## Cd3Te2S in P3m1
an estimate of the branch point (r2SCAN) results
charge neutrality level (CNL) measured from the top of the valence band: 0.74 eV